Simulation summary

| crystal | symmetry | theory | resistivity × MFP, worst axis [×10⁻¹⁶ Ω m²] |
|---|---|---|---|
| Sc3AuO | I4/mcm | r2SCAN | 41.7 |
| Ba₂Ag₄GeSb₃ | No. 115 | r2SCAN+rVV10 | 51.4 |
| Ca₈Mg₂Cu | No. 12 | r2SCAN | 20.3 |
| La₂Pt₃Ga₄Sn | No. 115 | r2SCAN | 44.0 |
| SrAu₃Sb₂ | No. 2 | r2SCAN+rVV10 | 119 |
| In₇Sn₃ | No. 12 | r2SCAN | 16.1 |
| La₂Mn₂GeSi | No. 99 | r2SCAN | 116 |
| Pd₂Cu₅Si | No. 55 | r2SCAN | 15.6 |
| W2RhPt | Pmm2 | r2SCAN | 15.0 |
| Co₂RhTa₄Se₁₂ | No. 12 | r2SCAN+rVV10 | 766 |
| Sc₅Ge₃ | No. 193 | r2SCAN | 40.1 |
| CaMg4In15 | P4/mmm | r2SCAN | 14.4 |